According to strained cells' stresses (r2SCAN), wurtzstannite HgCu2GeS4 (temperature: 300, bands: hse06, carriers: holes, doping: 19) has a longitudinal (P-wave) modulus fed into AMSET of 115 GPa.
According to strained cells' stresses (r2SCAN), Ba2Zn2Sb2O (P63/mmc) (temperature: 600, bands: hse06, carriers: holes, doping: 19) has a longitudinal (P-wave) modulus fed into AMSET of 94 GPa.